Simulation summary

Q: What does r2SCAN meta-GGA give for monoclinic Mg-Au-Zn compound Mg₃Au₂Zn₄ in C2/m?
A: The volume of the conventional unit cell (Z = 2) is 317.6 Å³.

Task: estimate the GGA-PBE result for cubic tin oxide (SnO₂) in Fd3̄m.
Answer: cell volume 712.8 Å³ and number of atoms in the cell 24

Task: estimate the GGA-PBE result for orthorhombic hafnium zirconium titanium nitride (Hf₂ZrTiN₄) in Pmm2.
Answer: cell volume V 90.91 Å³ and number of formula units Z 1

Q: What does GGA-PBEsol give for cubic ordered Mg₀.₅Zn₀.₅O in F4̄3m?
A: The unit-cell volume (64 atoms) is 756.5 Å³ and the volume per atom is 11.82 Å³.

Task: estimate the GGA-PBEsol result for CsGeI2Br in Pmmm.
Answer: conventional cell volume 188.0 Å³, number of formula units Z 1 and volume per atom 37.60 Å³

Task: estimate the GGA-PBEsol result for rhombohedral NbKO₃ in R3m.
Answer: cell volume V (hexagonal axes, 15 atoms) 192.5 Å³

Task: estimate the r2SCAN meta-GGA result for monoclinic Co-Au-In compound CoAu₆In₂ in C2/m.
Answer: unit cell volume 320.7 Å³ and number of formula units Z 2

Q: What does PET-OMat-S (machine-learned potential) give for ScAl4BN6 in P3m1?
A: The volume of the conventional unit cell (Z = 1) is 126.5 Å³.

Q: What does GGA-PBEsol give for tetragonal Mo-Pt-Pd-Ni compound MoPtPdNi in P4mm?
A: The volume of the unit cell is 54.93 Å³ and the number of formula units Z is 1.

Q: What does GGA-PBE give for Fe3Co2 in P4/mmm?
A: The cell volume is 115.1 Å³ and the number of atoms in the cell is 10.

Task: estimate the r2SCAN+rVV10 result for ZrSnS in P4/nmm.
Answer: unit cell volume 123.0 Å³, number of formula units Z 2 and volume per atom 20.50 Å³

Task: estimate the PET-OMAD-S (machine-learned potential) result for trigonal mercury zinc telluride (Hg₂ZnTe₃) in P3m1.
Answer: conventional cell volume (6 atoms) 194.2 Å³

Task: estimate the r2SCAN+rVV10 result for hexagonal Na-Pt compound NaPt in P6₃/mmc.
Answer: cell volume 93.96 Å³ and number of formula units Z 2

Q: What does PET-OMAD-S (machine-learned potential) give for gallium antimonide (GaSb)?
A: The conventional cell volume is 228.1 Å³, the number of atoms in the cell is 8 and the volume per atom is 28.51 Å³.

Q: What does PET-OMat-S (machine-learned potential) give for monoclinic ordered Cd₀.₅Zn₀.₅WO₄ in P2?
A: The cell volume is 149.2 Å³, the number of atoms in the cell is 12 and the volume per atom is 12.44 Å³.

Task: estimate the r2SCAN meta-GGA result for rhombohedral strontium chromium sulfide (Sr₃Cr₂S₈) in R3̄m.
Answer: volume of the conventional unit cell (hexagonal axes) 928.4 Å³, number of atoms in the cell 39 and volume per atom 23.81 Å³

Task: estimate the r2SCAN+U result for hexagonal niobium vanadium oxide (Nb₃V₂O₆) in P6₃/mcm.
Answer: unit cell volume 244.2 Å³, number of atoms in the cell 22 and volume per atom 11.10 Å³

Task: estimate the r2SCAN meta-GGA result for Sc8BiSb5 in I-4.
Answer: volume of the conventional unit cell 669.5 Å³ and number of formula units Z 2

Q: What does MACE-MPA-0 (machine-learned potential) give for monoclinic HgAg₂GeSe₃Te in Cm?
A: The unit-cell volume is 464.5 Å³ and the number of formula units Z is 2.

Q: What does HSE06 hybrid DFT give for Sr2CaTi3O9 in P4/mmm?
A: The volume of the unit cell (15 atoms) is 174.9 Å³.

Task: estimate the r2SCAN meta-GGA result for monoclinic ReWAgCaO₈ in P2/c.
Answer: conventional cell volume (Z = 2) 321.1 Å³

Q: What does MACE-MPA-0 (machine-learned potential) give for PtCo2Ni2Al5 in Cm?
A: The unit cell volume (Z = 2) is 248.4 Å³ and the volume per atom is 12.42 Å³.

Task: estimate the PET-OMat-S (machine-learned potential) result for triclinic Ag₄Ge₂S₂Te₃Se in P1.
Answer: unit cell volume 333.5 Å³, number of formula units Z 1 and volume per atom 27.79 Å³

Q: What does MACE-MPA-0+D3(BJ) (machine-learned potential) give for rhombohedral gallium lutetium oxide (GaLuO₃) in R3c?
A: The cell volume (hexagonal axes) is 340.0 Å³ and the number of formula units Z is 6.

Task: estimate the PET-OMat-S (machine-learned potential) result for tetragonal Cd₄AsSe₂I in I4̄.
Answer: cell volume 518.4 Å³, number of atoms in the cell 16 and volume per atom 32.40 Å³

Task: estimate the GGA-PBE result for LaBeI in P-3m1.
Answer: conventional cell volume (6 atoms) 194.1 Å³

Q: What does r2SCAN meta-GGA give for tetragonal Mg-Ag-In compound MgAgIn₁₄ in P4/mmm?
A: The cell volume V (16 atoms) is 401.0 Å³.

Q: What does PET-OMAD-S (machine-learned potential) give for LaOsSi3 in Fmm2?
A: The cell volume V (20 atoms) is 356.5 Å³.

Task: estimate the rVV10 result for tetragonal Zr-Cu compound ZrCu in P4/nmm.
Answer: cell volume (Z = 2) 71.51 Å³ and volume per atom 17.88 Å³

Task: estimate the r2SCAN+rVV10 result for orthorhombic calcium lanthanum silver selenide (CaLaAgSe₃) in Cmcm.
Answer: unit cell volume (Z = 4) 624.7 Å³ and volume per atom 26.03 Å³

Task: estimate the r2SCAN+U result for monoclinic zinc manganese oxide (ZnMnO₂) in Cm.
Answer: unit cell volume 200.3 Å³, number of formula units Z 4 and volume per atom 12.52 Å³

Task: estimate the r2SCAN meta-GGA result for tetragonal TiLaAsO in P4/nmm.
Answer: conventional cell volume 156.9 Å³ and number of atoms in the cell 8